First-principles data

Crystal & Space group & Method & Remark & Result \\
\hline
MgCu$_3$B & Pm$\bar{3}$m, no. 221 & vdW-DF3-opt1 & - & cell volume V 61.72 Å³; number of formula units Z 1 \\
orthorhombic perovskite HoGaO$_3$ & - & DFT (r2SCAN) & - & volume of the conventional unit cell 216.8 Å³; number of atoms in the cell 20 \\
Cs$_2$LiAlF$_6$ & P$\bar{3}$m1, no. 164 & r2SCAN+rVV10 & - & unit-cell volume 159.9 Å³; number of atoms in the cell 10 \\
Mo$_2$Ru$_2$CoIrSi$_6$ & Fmm2, no. 42 & BEEF-vdW & - & unit cell volume 740.5 Å³; number of atoms in the cell 48; volume per atom 15.43 Å³ \\
C16H10BrNO2 & P-1 & r2SCAN+rVV10 & - & unit cell volume (60 atoms) 641.4 Å³ \\
Li$_3$OF & R$\bar{3}$m, no. 166 & DFT (r2SCAN) & - & unit cell volume (hexagonal axes, 30 atoms) 258.6 Å³ \\
Rb2Ge5S11 & P1 & r2SCAN+rVV10 & - & cell volume V 441.4 Å³; number of atoms in the cell 18; volume per atom 24.52 Å³ \\
LaAu & Pnma, no. 62 & PET-OMat (a learned potential that was trained on PBE), at its own relaxed structure and not DFT's & - & cell volume V 222.8 Å³; number of formula units Z 4; volume per atom 27.85 Å³ \\
Cs2Pd3Se4 & Fmmm & r2SCANh & - & volume of the unit cell 1060 Å³; number of atoms in the cell 36; volume per atom 29.45 Å³ \\
ZrTi$_2$NiSi$_4$ & Pm, no. 6 & revPBE & - & volume of the unit cell (8 atoms) 127.3 Å³; volume per atom 15.91 Å³ \\
L21 Ni$_2$ZrAl & - & r2SCAN+rVV10 & - & unit cell volume (Z = 4) 223.4 Å³; volume per atom 13.96 Å³ \\
Ba3SSe2 & Immm & PET-OMAD-S (machine-learned potential) & - & cell volume V 409.9 Å³; number of formula units Z 2; volume per atom 34.16 Å³ \\
MoRu & Pm$\bar{3}$m, no. 221 & PET-OMat-S (machine-learned potential) & - & unit-cell volume (Z = 1) 30.10 Å³ \\
Dy$_2$FeRu$_3$Si$_4$ & C222, no. 21 & MACE-MPA-0 (machine-learned potential) & - & cell volume V 328.7 Å³; number of atoms in the cell 20 \\
Zr$_2$CBr$_2$ & R$\bar{3}$m, no. 166 & r2SCAN+rVV10 & - & volume of the conventional unit cell (hexagonal axes) 301.4 Å³; number of atoms in the cell 15 \\
Si$_2$SnGe & P$\bar{4}$m2, no. 115 & PET-OMat-S (machine-learned potential) & - & conventional cell volume 99.45 Å³; number of formula units Z 1 \\
HfTiAgAu & P4mm, no. 99 & DFT (r2SCAN) & - & volume of the unit cell 72.64 Å³; number of atoms in the cell 4 \\
Ru$_3$Sn$_7$ & Im$\bar{3}$m, no. 229 & MACE-MPA-0 (a learned potential that was trained on PBE), at its own relaxed structure and not DFT's & - & unit cell volume (40 atoms) 832.8 Å³ \\
Mg4Sn3S7 & Imm2 & PET-OMAD-S (machine-learned potential) & - & cell volume 568.2 Å³; number of formula units Z 2 \\
MgTi$_3$N$_4$ & Cmmm, no. 65 & DFT (r2SCAN) & - & cell volume V 152.6 Å³; number of atoms in the cell 16; volume per atom 9.540 Å³ \\
TiNiCu2Al8 & P422 & SevenNet-l3i5 (machine-learned potential) & - & cell volume V (12 atoms) 186.4 Å³ \\
Ni$_2$InBi & Pmn2$_1$, no. 31 & optB88-vdW & - & cell volume V (Z = 2) 145.1 Å³ \\
NiFeAl2S5 & P2/m & r2SCAN+rVV10 & - & conventional cell volume 1211 Å³; number of atoms in the cell 72 \\
SrAlTcO6 & P312 & DFT (r2SCAN) & - & unit cell volume (9 atoms) 116.8 Å³ \\
CaSn$_4$Te$_5$ & I4/mmm, no. 139 & r2SCAN+rVV10 & - & unit-cell volume 638.4 Å³; number of formula units Z 2; volume per atom 31.92 Å³ \\
V$_3$O$_4$ & I4/mmm, no. 139 & DFT (r2SCAN) & doubtful & unit cell volume (14 atoms) 137.3 Å³ \\
Al$_2$SeSBr$_2$ & Pm, no. 6 & HSE06+D3 & - & unit cell volume (6 atoms) 161.1 Å³ \\
CsVN$_2$ & Fd$\bar{3}$m, no. 227 & DFT (r2SCAN) & - & unit cell volume 575.4 Å³; number of atoms in the cell 32 \\
Hf$_7$Co$_2$Sn$_2$ & Imm2, no. 44 & DFT (r2SCAN) & - & unit cell volume (Z = 2) 447.7 Å³ \\
WSeICl$_2$ & Immm, no. 71 & r2SCAN+rVV10 & - & unit cell volume (20 atoms) 534.2 Å³; volume per atom 26.71 Å³ \\
LuSbTe & I4/mmm, no. 139 & DFT (r2SCAN) & - & conventional cell volume (Z = 4) 328.5 Å³; volume per atom 27.38 Å³ \\
ZnSiAsP & I2$_1$2$_1$2$_1$, no. 24 & HSEsol & - & cell volume 317.4 Å³; number of formula units Z 4 \\